First-principles data

[r2SCAN+rVV10] Ba2MgAs2 [Cmc21]: Ba root mean square displacement (1D RMSD) at 0 K = 0.041 angstrom, Mg root mean square displacement (1D RMSD) at 0 K = 0.061 angstrom, As root mean square displacement (1D RMSD) at 0 K = 0.045 angstrom
[r2SCAN+rVV10] Am4OBr6 [P63mc]: Am root mean square displacement (1D RMSD) at 0 K = 0.037 angstrom, O root mean square displacement (1D RMSD) at 0 K = 0.060 angstrom, Br root mean square displacement (1D RMSD) at 0 K = 0.050 angstrom
[r2SCAN+rVV10] Ba2MnTe3 [Pnma]: Ba root mean square displacement (1D RMSD) at 0 K = 0.042 angstrom, Mn root mean square displacement (1D RMSD) at 0 K = 0.050 angstrom, Te root mean square displacement (1D RMSD) at 0 K = 0.042 angstrom
[r²SCAN] CaZn2P2 [P-3m1]: Ca root mean square displacement (1D RMSD) at 0 K = 0.051 angstrom, Zn root mean square displacement (1D RMSD) at 0 K = 0.047 angstrom, P root mean square displacement (1D RMSD) at 0 K = 0.048 angstrom
[r2SCAN+U] KTl2UI6 [R3]: K root mean square displacement (1D RMSD) at 0 K = 0.074 angstrom, Tl root mean square displacement (1D RMSD) at 0 K = 0.054 angstrom, U root mean square displacement (1D RMSD) at 0 K = 0.041 angstrom, I root mean square displacement (1D RMSD) at 0 K = 0.059 angstrom
[r²SCAN] Ag4P2S7 [C2/c]: Ag root mean square displacement (1D RMSD) at 0 K = 0.057 angstrom, P root mean square displacement (1D RMSD) at 0 K = 0.048 angstrom, S root mean square displacement (1D RMSD) at 0 K = 0.056 angstrom
[r²SCAN] Ba4MnGa2S6F4 [Cmce]: Ba root mean square displacement (1D RMSD) at 0 K = 0.039 angstrom, Mn root mean square displacement (1D RMSD) at 0 K = 0.053 angstrom, Ga root mean square displacement (1D RMSD) at 0 K = 0.043 angstrom, S root mean square displacement (1D RMSD) at 0 K = 0.055 angstrom, F root mean square displacement (1D RMSD) at 0 K = 0.066 angstrom
[r²SCAN] Cu2In2O5 [Pna21]: Cu root mean square displacement (1D RMSD) at 0 K = 0.041 angstrom, In root mean square displacement (1D RMSD) at 0 K = 0.033 angstrom, O root mean square displacement (1D RMSD) at 0 K = 0.054 angstrom